formula, space group, theory, result
Sr2IrPtGe6, Amm2, optB88-vdW, cell volume V (20 atoms) 432.3 Å³
rhombohedral CsErSe2, R-3m, r2SCAN+rVV10, cell volume V (hexagonal axes) 374.3 Å³; number of atoms in the cell 12
cubic perovskite MgRbF3, -, PBE+D3, cell volume V 70.48 Å³; number of formula units Z 1; volume per atom 14.10 Å³
cubic ScGa3, Fm-3m, BEEF-vdW, cell volume V (16 atoms) 307.9 Å³
monoclinic Tl2CuFeCl6, P2_1/c, r2SCAN+U+rVV10, cell volume V (Z = 2) 464.6 Å³; volume per atom 23.23 Å³
Ag2HgGeS3Te, Cm, DFT-r2SCAN, cell volume V 399.3 Å³; number of atoms in the cell 16
wurtzite magnesium telluride, -, DFT-HSE06, cell volume V (Z = 2) 134.7 Å³
rhombohedral Sr2AuN, R-3m, DFT-PBEsol, "cell volume V (hexagonal axes, Z = 3) 280.0 Å³"
tetragonal NiPd2Cd, P4/mmm, DFT-PBEsol, cell volume V (Z = 1) 58.12 Å³
NbCo4Al5, P4/mmm, PET-OMat-S (machine-learned potential), cell volume V (10 atoms) 126.2 Å³
tetragonal FePt4Ni3, I4/mmm, PET-OMat-S (machine-learned potential), cell volume V 214.4 Å³; number of atoms in the cell 16
NaNi4Zn8, I4/mmm, DFT-r2SCAN, cell volume V (26 atoms) 354.4 Å³
Sc4AuS2, Cmcm, DFT-r2SCAN, cell volume V 552.4 Å³; number of atoms in the cell 28
monoclinic Ca2Y2O5, C2/m, DFT-r2SCAN, cell volume V (Z = 2) 274.0 Å³; volume per atom 15.22 Å³
Pd4Ag2ZnCd, P4/mmm, DFT-r2SCAN, cell volume V 126.2 Å³; number of formula units Z 1
trigonal Cu3S2Se, P3m1, PET-MAD-S 1.6 (machine-learned potential), cell volume V 217.6 Å³; number of formula units Z 2; volume per atom 18.13 Å³
antifluorite potassium selenide, -, DFT-HSE06, cell volume V 457.2 Å³; number of atoms in the cell 12
trigonal BaIrSiO6, P312, mBEEF, cell volume V (Z = 1) 125.1 Å³
orthorhombic Zn2Pt2W3MoS16, Cmm2, r2SCAN+rVV10, cell volume V 1225 Å³; number of atoms in the cell 48
tetragonal V4Co5P5, I-4, DFT-PBEsol, cell volume V 364.5 Å³; number of formula units Z 2
orthorhombic LiLaSnP2, Pmmm, DFT-PBE, cell volume V (Z = 1) 106.6 Å³
NaBe2F5, Cm, r2SCAN+rVV10, cell volume V (16 atoms) 175.7 Å³; volume per atom 10.98 Å³
tetragonal Zr4AlAs, I422, DFT-r2SCAN, cell volume V (Z = 2) 242.9 Å³
orthorhombic TiVO4, Cmmm, DFT-PBEsol, cell volume V (Z = 2) 120.5 Å³
ZnAl2O4 spinel, Fd-3m, WC, cell volume V 535.6 Å³; number of formula units Z 8
monoclinic NaLi3Ni4O8, C2/m, PBE+U, cell volume V 287.4 Å³; number of atoms in the cell 32; volume per atom 8.980 Å³
YInGa3Al3N8, Pm, PET-OMat-S (machine-learned potential), cell volume V (16 atoms) 201.2 Å³
BeAl2O4, Pnma, optB86b-vdW, cell volume V (Z = 4) 231.6 Å³
rhombohedral AgAu2Sn, R3m, DFT-PBEsol, "cell volume V (hexagonal axes, 24 atoms) 446.5 Å³; volume per atom 18.60 Å³"
cubic aluminum, Fm-3m, PET-OMat-S (machine-learned potential), cell volume V 65.71 Å³; number of atoms in the cell 4
tetragonal Ta5Se2, I4/mmm, vdW-DF3-opt2, cell volume V (14 atoms) 261.4 Å³
trigonal PtIr2, P-3m1, DFT (LDA), cell volume V 42.24 Å³; number of atoms in the cell 3